PET-OMAD-S (machine-learned potential) predicts that ZnAl2Se4 (I-4) has a conventional cell volume of 329.4 Å³ and a number of formula units Z of 2.
GGA-PBE predicts that La2Mn2RhSi5 (Ibam) has a conventional cell volume of 692.0 Å³ and a number of formula units Z of 4.
r²SCAN gives ScTe (scandium monotelluride) (Fm-3m) a conventional cell volume (8 atoms) of 203.9 Å³.
HSE06 gives In3Al2As3Sb2 (Imm2) a conventional cell volume of 572.3 Å³ and a number of formula units Z of 2.
GGA-PBEsol gives Sr2HfSnS6 (P-3m1) a conventional cell volume of 237.0 Å³ and a number of atoms in the cell of 10.
GGA-PBEsol predicts that LuLaO2 (R-3m) has a conventional cell volume (hexagonal axes) of 174.3 Å³ and a number of formula units Z of 3.
r²SCAN predicts that AuSn3Sb (P21/c) has a conventional cell volume (Z = 4) of 559.9 Å³.
GGA-PBEsol predicts that Zr3Au (P4/mmm) has a conventional cell volume (4 atoms) of 83.29 Å³.
PET-OMAD-S (machine-learned potential) predicts that WReO6 (P4/mmm) has a conventional cell volume (8 atoms) of 107.9 Å³.
GGA-PBE gives TlBiS2 (thallium bismuth disulfide) (R-3m) a conventional cell volume (hexagonal axes, 12 atoms) of 334.1 Å³.
r²SCAN predicts that TiNi2ZnSb2 (R3m) has a conventional cell volume (hexagonal axes) of 308.5 Å³ and a number of atoms in the cell of 18.
PBE+U gives PtV2O6 (Cmmm) a conventional cell volume of 439.4 Å³ and a number of atoms in the cell of 18.
PET-OMAD-S (machine-learned potential) predicts that NaKCl2 (R-3m) has a conventional cell volume (hexagonal axes) of 312.0 Å³, a number of formula units Z of 3 and a volume per atom of 26.00 Å³.
SevenNet-0 (machine-learned potential) predicts that W4GaTe4Se4 (F-43m) has a conventional cell volume (Z = 4) of 1240 Å³.
r²SCAN gives MgIrSn (P4/nmm) a conventional cell volume of 117.1 Å³ and a number of formula units Z of 2.
r²SCAN predicts that Cd2Zn5Te7 (R3m) has a conventional cell volume (hexagonal axes) of 1278 Å³ and a number of atoms in the cell of 42.
r²SCAN gives Sn2GeAsP2 (Fmm2) a conventional cell volume (24 atoms) of 522.7 Å³ and a volume per atom of 21.78 Å³.
GGA-PBEsol gives ordered In0.5Al0.25Ga0.25Sb0.25As0.75 (Cm) a conventional cell volume of 428.7 Å³, a number of atoms in the cell of 16 and a volume per atom of 26.79 Å³.
r²SCAN predicts that Pb15MoO16 (I4mm) has a conventional cell volume (Z = 2) of 1339 Å³ and a volume per atom of 20.92 Å³.
MACE-MPA-0 (machine-learned potential) gives Y4SnGe3 (Cm) a conventional cell volume of 387.1 Å³ and a number of formula units Z of 2.
r²SCAN gives K2AmTe3O12 (R-3m) a conventional cell volume (hexagonal axes, 54 atoms) of 868.3 Å³.
rev-vdW-DF2 gives rucklidgeite (PbBi2Te4) a conventional cell volume (hexagonal axes) of 728.6 Å³ and a number of atoms in the cell of 21.
r²SCAN predicts that Ti7WN8 (Fm-3m) has a conventional cell volume (64 atoms) of 610.6 Å³.
HSE06 gives CsK3F4 (C2/m) a conventional cell volume of 343.8 Å³ and a number of formula units Z of 2.
r²SCAN predicts that Tc4AlSi3 (I4/mmm) has a conventional cell volume of 208.3 Å³ and a number of formula units Z of 2.
SevenNet-l3i5 (machine-learned potential) predicts that MoNi2 (Cmcm) has a conventional cell volume of 149.3 Å³ and a number of formula units Z of 4.
HSEsol gives Zr2Pd3Ag (P4mm) a conventional cell volume of 102.2 Å³ and a number of atoms in the cell of 6.
r²SCAN+U gives La2Cu2O5 (P-1) a conventional cell volume (Z = 3) of 349.9 Å³ and a volume per atom of 12.96 Å³.
r²SCAN gives Sr2Ag6In (P-3m1) a conventional cell volume (9 atoms) of 208.5 Å³.
HSE06 gives PbMg7PdSn15O40 (Pm) a conventional cell volume (Z = 1) of 838.4 Å³.
GGA-PBE gives HfSi3O8 (C2) a conventional cell volume of 400.0 Å³, a number of atoms in the cell of 24 and a volume per atom of 16.67 Å³.
GGA-PBE gives zircon-type ZrSiO4 a conventional cell volume of 268.8 Å³ and a number of formula units Z of 4.